Calculated properties

Calculations on monoclinic Sn2CoCu3Ag2 (Pm, #6) with PET-OMat-S (machine-learned potential) yield a unit cell volume of 126.4 Å³ and a number of formula units Z of 1.
Calculations on tetragonal Cu2AgSbSe4 (I-42m, #121) with r²SCAN yield a unit cell volume of 386.6 Å³ and a number of atoms in the cell of 16.
With GGA-PBE, we obtain for monoclinic Na3CrO8 (P2, #3) a unit cell volume of 199.0 Å³, a number of atoms in the cell of 12 and a volume per atom of 16.58 Å³.
Calculations on Ca7Ge (Fm-3m) with r²SCAN yield a unit cell volume of 1173 Å³ and a number of atoms in the cell of 32.
Calculations on CoZn2In (P21/c) with r²SCAN yield a cell volume V (Z = 4) of 269.6 Å³ and a volume per atom of 16.85 Å³.
With PET-MAD-S 1.6 (machine-learned potential), we obtain for orthorhombic PtTiSi (Pnma, #62) a conventional cell volume (12 atoms) of 177.6 Å³.
With optB88-vdW, we obtain for rhombohedral ScKSeTe (R3m, #160) a conventional cell volume (hexagonal axes) of 348.7 Å³ and a number of atoms in the cell of 12.
Calculations on Fe9CoPd2 (P4/mmm) with GGA-PBEsol yield a volume of the conventional unit cell of 143.3 Å³ and a number of formula units Z of 1.
Calculations on tetragonal In5Rh4Ru (P4/mmm, #123) with r²SCAN yield a volume of the conventional unit cell of 164.3 Å³, a number of atoms in the cell of 10 and a volume per atom of 16.43 Å³.
With GGA-PBEsol, we obtain for BaAg2GaS4 (I-42m) a unit cell volume (16 atoms) of 352.9 Å³.
Calculations on Cd2HgSe3 (Cc) with Stillinger-Weber (force field) yield a volume of the conventional unit cell of 668.1 Å³ and a number of atoms in the cell of 24.
Calculations on Ge4Sn (I-4m2) with GGA-PBEsol yield a unit-cell volume (20 atoms) of 514.4 Å³.
Calculations on HfPt5Si (P4/mmm) with r²SCAN yield a volume of the unit cell of 110.3 Å³, a number of formula units Z of 1 and a volume per atom of 15.76 Å³.
With r²SCAN, we obtain for monoclinic Ga4Zn2Ba3 (C2/m, #12) a unit-cell volume (Z = 2) of 495.5 Å³.
Calculations on orthorhombic PdK2O2 (Immm, #71) with r²SCAN yield a conventional cell volume (10 atoms) of 161.5 Å³.
With GGA-PBE, we obtain for tetragonal Co2RhTa (P4/mmm, #123) a unit cell volume of 51.90 Å³ and a number of formula units Z of 1.
Calculations on HfV2O (Cmmm) with GGA-PBEsol yield a unit cell volume of 102.8 Å³, a number of atoms in the cell of 8 and a volume per atom of 12.85 Å³.
With LAK, we obtain for Ta2W2Cu (I4/mmm) a volume of the unit cell of 165.0 Å³ and a number of formula units Z of 2.
Calculations on monoclinic Ga7Ni2Mn3 (C2/c, #15) with GGA-PBE yield a unit cell volume (Z = 4) of 727.7 Å³.
Calculations on In2Pt (I4/mcm) with r²SCAN yield a unit-cell volume of 246.0 Å³, a number of formula units Z of 4 and a volume per atom of 20.50 Å³.
Calculations on rhombohedral Al4N3As (R-3m, #166) with r²SCAN+rVV10 yield a unit cell volume (hexagonal axes, 24 atoms) of 257.3 Å³.
Calculations on tetragonal MoWTa (I4mm, #107) with EAM (force field) yield a volume of the unit cell (Z = 2) of 98.60 Å³.
Calculations on hexagonal CuLa3GeS7 (P6_3, #173) with r²SCANh yield a conventional cell volume of 549.1 Å³ and a number of formula units Z of 2.
Calculations on tetragonal Rb2AsBr5 (I4mm, #107) with r²SCAN+D4 yield a unit cell volume (Z = 2) of 577.1 Å³ and a volume per atom of 36.07 Å³.